{"formula": "Ag2NiRhF8", "sg": "P2/m", "xc": "r2SCAN+U", "energy above hull (E_hull) [meV/atom]": 40, "D(EF) [per eV per atom]": 0.19, "band-structure Sommerfeld coefficient γ_band [mJ/(mol K²)]": 5.3, "mass density [g/cc]": 5.29}
{"formula": "BaSr7Fe8O24", "sg": "Pm-3m", "xc": "r2SCAN+U", "energy above hull (E_hull) [meV/atom]": 8, "D(EF) [per eV per atom]": 0.12, "band-structure Sommerfeld coefficient γ_band [mJ/(mol K²)]": 11.6, "mass density [g/cc]": 5.69}